formula, symmetry, theory, ratio of the lowest phonon gap's upper edge to its lower (1 if there is no gap) by a learned potential, zero-point energy by a learned potential [meV per atom], vibrational entropy at 298 K by a learned potential [J/(mol K)]
Sr-Mo-Al compound Sr₃Mo₂Al₃, "Cmcm, #63", "PET-OMat, harmonic, on a structure that the potential relaxed and DFT didn't", 1, 30.7, 288.8
SrHf₂O₅ (strontium hafnium oxide), "P1, #1", "PET-MAD, harmonic, on a structure that the potential relaxed and DFT didn't", 1, 58.7, 184.0
Fe-Co-Au compound FeCoAu₂, "P4mm, #99", "PET-OMat, harmonic, on a structure that the potential relaxed and DFT didn't", 1, 26.1, 160.4
Cu₂Cd₂O₅ (copper cadmium oxide), "Pna2₁, #33", "PET-MAD, harmonic, on a structure that the potential relaxed and DFT didn't", 1.04, 61.5, 199.8
GdIn2O4, R3m, "PET-OMat, harmonic, on a structure that the potential relaxed and DFT didn't", 1.03, 50.4, 178.5
LiRu₂Si (lithium ruthenium silicide), "Fm-3m, #225", "a learned potential, harmonic, on a structure that the potential relaxed and DFT didn't", 1.5, 51.4, 98.4
Y-Ir-Ga compound YIr₂Ga₂, "P4/nmm, #129", "a learned potential, harmonic, on a structure that the potential relaxed and DFT didn't", 1.08, 27.1, 193.5
GeV₂S₅, "P-4m2, #115", "PET-OMat, harmonic, on a structure that the potential relaxed and DFT didn't", 1, 44.0, 213.6
Al₂MoO₅ (aluminum molybdenum oxide), "P2₁/c, #14", "PET-MAD, harmonic, on a structure that the potential relaxed and DFT didn't", 1, 81.5, 104.8
Co₃Sn₃As₄ (cobalt tin arsenide), "C2/c, #15", "PET-MAD, harmonic, on a structure that the potential relaxed and DFT didn't", 1, 32.4, 325
Zn₂Sc₂O₅ (zinc scandium oxide), "Pc, #7", "PET-MAD, harmonic, on a structure that the potential relaxed and DFT didn't", 1, 64.1, 170.1
Ag₅Hg₂In₅(SO₄)₁₂, "P2/m, #10", "a learned potential, harmonic, on a structure that the potential relaxed and DFT didn't", 1.23, 89.4, 1526